DFT results

Sc4CoGa3 (space group P4/mmm) was studied in DFT (r2SCAN), where its plasma frequency equals 3.09 eV, its rms Fermi velocity equals 4.65 ×10⁵ m/s, its resistivity times mean free path equals 26.5 ×10⁻¹⁶ Ω m², its lowest plasma frequency equals 1.03 eV, its highest plasma frequency equals 3.71 eV and its resistivity times mean free path along best axis equals 18.7 ×10⁻¹⁶ Ω m².
YPtSb (space group F-43m) was studied in HSE06 + spin-orbit coupling, where its undoped Seebeck coefficient with scattering by density of states (300 K) equals -443 μV/K, its undoped Seebeck coefficient with scattering by density of states (600 K) equals 250 μV/K and its undoped Seebeck coefficient with scattering by density of states (900 K) equals 260 μV/K.
Zn on Cu's site in AgCu2PS4 (space group Pmn21) (in the growth that favours it most) was studied in r2SCAN with HSE06 band edges, where its formation energy with Fermi level at valence band top (charge +1) equals -0.06 eV and its formation energy with Fermi level at valence band top (charge -1) equals 3.72 eV.
Cs2CuMnCl6 (space group P4/nmm) was studied in r2SCAN+U+rVV10, where its formation energy equals -1.69 eV/atom.
The (10-10) facet of Sc5Ge3S (space group P6_3/mcm) (Ge termination above Sc) was studied in DFT (r2SCAN), where its surface energy equals 1.46 J/m2.
Within DFT (r2SCAN), Cs2PtH4 (space group P4_2/mnm) is found to have a nearest neighbours (Pt–H) of 1.65 Å and a nearest neighbours (Cs–H) of 3.15 Å.
Within r2SCAN with HSE06 band edges, scandium replacing silicon in 3C-SiC (in the growth regime where the defect forms most readily) (remark: further charges may be stable) is found to have a formation energy with Fermi level at valence band top (charge 0) of 3.79 eV and a formation energy with Fermi level at valence band top (charge -1) of 4.48 eV.
Within DFT (r2SCAN), Ti3Ru3IrPt2Sn3 (space group Imm2) (uniaxial strain ε = +1.5% along [100]) is found to have a calculated band gap of 0.00 eV.
Within hybrid DFT (HSE06), the (100) facet of NaNiO2 (space group Pmmn) (t_film = 4.2 Å) is found to have a calculated band gap of 1.54 eV.
Within hybrid DFT (HSE06), Rb5KO3 (space group P2/m) is found to have a calculated band gap of 2.79 eV.
Y5P4S (space group I4/m) was studied in DFT (r2SCAN) (remark: metallic, and in good metals electrons carry most of the heat), where its electronic thermal conductivity by Wiedemann Franz at 300 K equals 46 W/(m K), its bulk over shear modulus equals 1.40, its longitudinal sound speed equals 6.38 km/s, its transverse sound speed equals 3.86 km/s, its mean sound speed equals 4.27 km/s, its Debye temperature equals 449 K and its minimum lattice thermal conductivity equals 0.98 W/(m K).
Within r2SCAN+rVV10, 1L-MoO3/1L-MoSi2N4 (remark: unreliable, as it has next to no gap) is found to have a binding energy of 15.59 meV/Å².
Within r2SCAN+rVV10, ordered InSb0.5As0.5 (space group I-42d) is found to have a mean on site force constant (In) of 119 N/m, a mean on site force constant (Sb) of 136 N/m and a mean on site force constant (As) of 144 N/m.
Within DFT (r2SCAN), SrGe(PO4)2 (space group C2/c) is found to have a gap slope with pressure of 65.6 meV/GPa, a calculated gap slope with log volume of -4.88 eV and a hydrostatic bulk modulus of 74.4 GPa.
InSbTe (space group Pnma) was studied in G0W0 from r2SCAN, with spin-orbit coupling where it matters, averaged at 300 K, over all directions, where its mean electron mass by G0W0 equals 0.29 mₑ.
Pb2TmSbO6 (space group R-3) was studied in r2SCAN shifted to the HSE06 gap (remark: 4f levels left out), where its onset of direct absorption at 1 per μm equals 3.99 eV, its calculated onset above band gap equals 0.00 eV, its onset of direct absorption at 10 per μm equals 4.45 eV, its direct absorption at 589 nm equals 0.00 per μm and its efficiency of an ideal solar cell 0.5 μm thick by direct absorption equals 0.0 %.
ScAu5 (space group C2/m) was studied in DFT (r2SCAN), where its elastic constant (C46) equals -12.8 GPa.
AgInTeS (space group Cc) (for T = 300 K) was studied in r2SCAN+rVV10, where its median free path (heat carriers) equals 35 nm, its median speed (heat carriers) equals 1.5 km/s and its median lifetime (heat carriers) equals 19 ps.
Within r2SCAN+rVV10, Fm-3m CaO (100) covered by Fm-3m NaF (100) is found to have a work of separation of 0.286 J/m², a shortest distance across of 2.65 Å and an interface dipole of -0.398 eV.
Within DFT (PBEsol), the (110) facet of Ca2Ta2O7 (space group C2/m) (t_film = 16.3 Å) is found to have a surface electron affinity of 2.57 eV.
Mg5CrS6 (space group C2/m) was studied in DFT (r2SCAN), where its distance to the next valence band of its spin equals 1.15 eV.
Rb2SnBr2Cl2 (space group I4/mmm) was studied in r2SCAN+rVV10, where its energy above hull equals 54 meV/atom, its cohesive energy equals 3.18 eV/atom, its density equals 3.37 g/cm³ and its formation energy with spin-orbit coupling equals -1.645 eV/atom.
CsScGeCl6 (space group P312) was studied in r2SCAN+rVV10, where its shear modulus equals 3.7 GPa, its Young's modulus equals 10.3 GPa, its Poisson ratio equals 0.40, its density equals 2.59 g/cm³, its hydrostatic bulk modulus equals 16.7 GPa and its universal anisotropy index equals 10.
MgMn(CO3)2 (space group R-3) was studied in r2SCAN+U, where its rms displacement along one axis at 298 K (Mg) equals 0.077 Å, its rms displacement along one axis at 298 K (Mn) equals 0.081 Å, its rms displacement along one axis at 298 K (C) equals 0.073 Å and its rms displacement along one axis at 298 K (O) equals 0.086 Å.
Within DFT (PBEsol), Y2SiMoO8 (space group I-4) is found to have a static dielectric constant of 17.0.
HoSbTe3 (space group R3m) was studied in r2SCAN+D4, where its barrier to sliding equals 3.00 meV/Å².
Within DFT (r2SCAN), Sc3Te (space group Cmcm) (remark: without LO-TO splitting) is found to have a highest zone-center phonon of 241 cm-1.
GaTe (space group R-3m) (for T = 300 K) was studied in r2SCAN+rVV10, where its frequency below which heat is carried (50%) equals 42 cm-1 and its frequency below which heat is carried (90%) equals 80 cm-1.
Within r2SCAN+rVV10 with HSE06 band edges, a P6_3/mcm Y5Ge3 (10-10) contact to R-3c AlF3 (11-20) (remark: this method failed a lab check: a barrier's change between two metals on one substrate) is found to have an electron barrier of 2.42 eV and a hole barrier of 8.32 eV.
Within rVV10, C3IN (space group P2_1/m) (cell parameters taken from C3BrN) (remark: without LO-TO splitting) is found to have a highest zone-center phonon of 2271 cm-1.
Fe2AgSe2 (space group I4/mmm) was studied in PET-OMat-S (machine-learned potential), where its elastic constant C11 equals 84.96 GPa, its elastic constant C12 equals 78.95 GPa, its elastic constant C13 equals 39.65 GPa, its elastic constant C33 equals 62.47 GPa and its elastic constant C44 equals -19.48 GPa.
Within r2SCAN+rVV10, glassy Al0.65Si0.35O1.218N0.305 (remark: a learned potential made the glass) is found to have a density of 3.001 g/cm³, a Young's modulus of 149.157 GPa, a mean coordination of the cations of 4.373, a mean bond length of 1.786 Å and a formation energy of -2.694 eV/atom.